Computed values

Task: estimate the r2SCAN+rVV10 result for monolayer Bi₂Se₃ in contact with Sc (0001) (remark: the sheet didn't stay whole).
Answer: unrelaxed work of separation 5.770 J/m², spacing 1.786 Å, work function of the contact 3.746 eV and change of vacuum level on adding the sheet 1.348 eV

Task: estimate the r2SCAN+rVV10 result for monolayer HfS2 on TaN(110).
Answer: unrelaxed work of separation 1.692 J/m², spacing 2.197 Å, work function of the contact 4.321 eV and change of vacuum level on adding the sheet 0.680 eV

Q: What does r2SCAN+rVV10 give for monolayer PdSe₂ in contact with Ag (110) (remark: the sheet didn't stay whole)?
A: The unrelaxed work of separation is 1.123 J/m², the spacing is 1.983 Å and the work function of the contact is 4.143 eV.

Q: What does r2SCAN+rVV10 give for monolayer phosphorene in contact with Nb₂CS₂?
A: The unrelaxed work of separation is 0.339 J/m², the spacing is 3.297 Å, the work function of the contact is 5.779 eV and the change of vacuum level on adding the sheet is -0.537 eV.

Q: What does r2SCAN+rVV10 give for monolayer TiS₃ in contact with Os (0001) (remark: the sheet didn't stay whole)?
A: The unrelaxed work of separation is 3.169 J/m², the spacing is 2.154 Å, the work function of the contact is 5.422 eV and the change of vacuum level on adding the sheet is -0.521 eV.

Task: estimate the r2SCAN+rVV10 result for monolayer MoTe₂ in contact with Pd (100).
Answer: unrelaxed work of separation 1.735 J/m², spacing 2.335 Å, work function of the contact 5.180 eV and change of vacuum level on adding the sheet -0.716 eV